HfCuGa [P63/mmc]
functional: DFT (r2SCAN)
shortest Cu–Ga distance: 2.42 angstrom
shortest Hf–Cu distance: 2.89 angstrom

SrSc3(BO3)4 [R32]
functional: DFT (r2SCAN)
modulus of rigidity: 47.7 GPa
E: 128 GPa
Poisson's ratio σ: 0.35
crystal density: 3.36 g/cc
bulk modulus (K): 131 GPa
universal anisotropy: 1.9

BaFeCr2O8 [P-1]
functional: r2SCAN+U
bulk modulus divided by modulus of rigidity: 0.92
compressional wave velocity: 3.64 km/s
transverse acoustic velocity: 2.43 km/s
Debye sound velocity v_D: 2.65 km/s
characteristic Debye temperature Θ: 320 K
minimum phonon thermal conductivity: 0.78 W/(m·K)

SnTi₃ [#223]
functional: DFT (r2SCAN)
imaginary part of the dielectric constant due to interband transitions at 0.5 eV: 50
imaginary part of the dielectric constant due to interband transitions at 0.75 eV: 42
imaginary part of the dielectric constant due to interband transitions at 1 eV: 36
imaginary part of the dielectric constant due to interband transitions at 1.25 eV: 28
imaginary part of the dielectric constant due to interband transitions at 1.5 eV: 28
imaginary part of the dielectric constant due to interband transitions at 2 eV: 21

hexagonal Cr₂AlC(0001) grown on cubic ZnS(111)B, lattice match 2
functional: r2SCAN+rVV10
shortest distance across the interface: 2.24 angstrom
interface dipole barrier: -0.547 eV

Si₂As₂O₇ [#2]
functional: r2SCAN+rVV10 shifted to the HSE06 gap
RI at 589 nm (vibration direction 34° from b): 1.68
refractive index n for 589 nm light polarised at 21° to the c axis: 1.73
refractive index at 589 nm in a direction 32° from the a axis: 1.75

Sn₅AsTe₄ [#139]
functional: r2SCAN+rVV10
occupied As 4p band center relative to the Fermi level: -2.52 eV
n(Te 5s) per atom summed over filled states: 1.8
occupied Te 5s band center relative to the Fermi level: -11.45 eV
n(Te 5p) per atom summed over filled states: 4.3
occupied Te 5p band center relative to the Fermi level: -3.03 eV

Nb₃₈TaO₄₀ (120) surface [#75]
functional: DFT (r2SCAN)
E_surf: 1.66 J m-2

Y4Bi3Te [I4/mmm]
functional: r2SCAN+rVV10
Drude plasma energy ħΩ_p: 3.36 eV
√⟨v_F²⟩: 7.22 ×10⁵ m/s
resistivity–mean free path product (ρλ): 31.7 ×10⁻¹⁶ Ω m²
min. plasma freq.: 3.32 eV
maximum plasma frequency: 3.39 eV
ρλ product along the best axis: 30.4 ×10⁻¹⁶ Ω m²

Hf₃Si₂ deposited on Si(001), with interfacial H
functional: DFT (r2SCAN)
γ_int: 0.99 J m-2

In₅PdPr (112) surface [#123]
functional: DFT (r2SCAN)
remark: on (112), next to In and Pr
adsorption energy ΔE_ads of H₂S dissociated into neighboring fragments, calculated with r2SCAN: -0.89 eV

CdMnS2 [Cm], -1% biaxial strain in the (100) plane
functional: DFT-PBEsol
maximum atom-resolved spin moment: 4.073 μ_B
elastic strain energy: 1.381 meV atom⁻¹
average in-plane stress (tensile positive): -0.934 GPa